Computed values

Within r²SCAN, FeZn4 [I4/m] is found to have a stiffness coefficient c11 of 163 GPa, a stiffness coefficient c12 of 78.7 GPa, a stiffness coefficient c13 of 84.9 GPa, a stiffness coefficient c33 of 160 GPa, a stiffness coefficient c44 of 65.2 GPa and a stiffness coefficient c66 of 31.4 GPa.
MgRuGe2 [Cmcm] was studied in r²SCAN, where its stiffness coefficient c11 equals 136 GPa, its stiffness coefficient c12 equals 78.4 GPa, its stiffness coefficient c13 equals 88.9 GPa, its stiffness coefficient c22 equals 230 GPa, its stiffness coefficient c23 equals 71.0 GPa and its stiffness coefficient c33 equals 255 GPa.
MnNbS4 [P2/m] was studied in r2SCAN+rVV10, where its stiffness coefficient c11 equals 117 GPa, its stiffness coefficient c12 equals 14.9 GPa, its stiffness coefficient c13 equals 11.5 GPa, its stiffness coefficient c22 equals 118 GPa, its stiffness coefficient c23 equals 11.3 GPa and its stiffness coefficient c33 equals 41.3 GPa.
Mg2CdZnS4 [I-42m] was studied in r²SCAN, where its stiffness coefficient c11 equals 82.6 GPa, its stiffness coefficient c12 equals 56.1 GPa, its stiffness coefficient c13 equals 55.3 GPa, its stiffness coefficient c33 equals 78.4 GPa, its stiffness coefficient c44 equals 33.1 GPa and its stiffness coefficient c66 equals 33.5 GPa.
Ta2NbSe6 [C2/m] was studied in r2SCAN+rVV10, where its stiffness coefficient c44 equals 34.0 GPa, its stiffness coefficient c55 equals 38.6 GPa, its stiffness coefficient c66 equals 24.6 GPa, its stiffness coefficient c15 equals 14.3 GPa, its stiffness coefficient c25 equals 7.5 GPa and its stiffness coefficient c35 equals 28.4 GPa.
Within r2SCAN+U, Ba2FeSnO6 [P4/mmm] is found to have a stiffness coefficient c11 of 270 GPa, a stiffness coefficient c12 of 95.3 GPa, a stiffness coefficient c13 of 96.2 GPa, a stiffness coefficient c33 of 264 GPa, a stiffness coefficient c44 of 105 GPa and a stiffness coefficient c66 of 106 GPa.
CaSnGeO5 [C2/c] was studied in r²SCAN (remark: elastically unstable), where its stiffness coefficient c44 equals 24.2 GPa, its stiffness coefficient c55 equals 78.3 GPa, its stiffness coefficient c66 equals 16.4 GPa, its stiffness coefficient c15 equals 38.2 GPa, its stiffness coefficient c25 equals 6.4 GPa and its stiffness coefficient c35 equals -12.2 GPa.
ordered Ta0.5Nb2.5W2 [P4/mmm, no. 123] was studied in r²SCAN, where its stiffness coefficient c11 equals 345 GPa, its stiffness coefficient c12 equals 172 GPa, its stiffness coefficient c13 equals 172 GPa, its stiffness coefficient c33 equals 335 GPa, its stiffness coefficient c44 equals 47.2 GPa and its stiffness coefficient c66 equals 47.5 GPa.